formula, symmetry, functional, result
MgO6V2, No. 12, r2SCAN meta-GGA, formation enthalpy -2.62 eV atom⁻¹
HgHf3Te2, P4/mmm, r²SCAN+rVV10, mean atomic volume 25.8 Å3/atom
CrInTe3, No. 161, r²SCAN+rVV10, mean atomic volume 28.4 Å3/atom
CTi2, No. 164, r2SCAN meta-GGA, density ρ 4.49 g/cm³; formation energy with respect to competing phases 48 meV per atom; cohesive energy 6.36 eV atom⁻¹; density of states at the Fermi level 0.58 per eV per atom